- Sc4IrBi2 [#140]: DFT-HSE06 computed band gap 0.00 eV
- NiNb<sub>4</sub>C<sub>2</sub>S<sub>4</sub> [P2/m, no. 10]: DFT-r2SCAN volume 14.7 Å³/atom
- ordered GaSb<sub>0.125</sub>As<sub>0.875</sub> [F-43m, no. 216], 600 K: DFT-r2SCAN lattice thermal conductivity 13 W/(m K), isotopically pure lattice thermal conductivity 13 W/(m K), lattice thermal conductivity in 100 nm grains 6.6 W/(m K), lattice thermal diffusivity 7.3 mm²/s, isochoric heat capacity 1.73 MJ/(m³ K), heat capacity weighted anharmonic linewidth percent of frequency 1.2
- intermetallic Ta<sub>8</sub>NbMo<sub>2</sub> [C2/m, no. 12]: DFT-r2SCAN states at the Fermi level 0.99 per eV per atom